{"formula": "ScTiO3", "sg": "R-3", "xc": "r²SCAN+U", "net magnetic moment [μB/formula unit]": 0.00}